Calculated properties

Q: What does DFT (r2SCAN) give for Al<sub>4</sub>B<sub>4</sub>N<sub>7</sub>P (Pm)?
A: The energy of formation is -0.89 eV/atom.

Q: What does DFT (LDA) give for VPd (P4/mmm)?
A: The energy of formation is -0.23 eV/atom.